{"compound": "trigonal Mn1 Nb2 O9 Sr3", "space_group": "P-3m1, No. 164", "method": "r2SCAN+U shifted to the HSE06 gap", "calculated onset above band gap [eV]": 0.54, "onset of direct absorption at 10 per μm [eV]": 4.47, "direct absorption at 589 nm [per μm]": 0.00, "efficiency of an ideal solar cell 0.5 μm thick by direct absorption [%]": 4.5}
{"compound": "monoclinic Ce2 Rb3 Se6 Tl1", "space_group": "C2/m, No. 12", "method": "r2SCAN+rVV10 shifted to the HSE06 gap", "calculated onset above band gap [eV]": 0.16, "onset of direct absorption at 10 per μm [eV]": 1.83, "direct absorption at 589 nm [per μm]": 14, "efficiency of an ideal solar cell 0.5 μm thick by direct absorption [%]": 27.4}
{"compound": "tetragonal Bi1 Na1 O1 Sr2", "space_group": "P4/mmm, No. 123", "method": "r2SCAN shifted to the HSE06 gap+SOC", "calculated onset above band gap [eV]": 0.13, "onset of direct absorption at 10 per μm [eV]": 1.99, "direct absorption at 589 nm [per μm]": 13, "efficiency of an ideal solar cell 0.5 μm thick by direct absorption [%]": 11.5}
{"compound": "orthorhombic Hf2 S7 Sb2", "space_group": "Imm2, No. 44", "method": "r2SCAN+rVV10 shifted to the HSE06 gap", "calculated onset above band gap [eV]": 0.07, "onset of direct absorption at 10 per μm [eV]": 2.40, "direct absorption at 589 nm [per μm]": 3.1, "efficiency of an ideal solar cell 0.5 μm thick by direct absorption [%]": 25.4}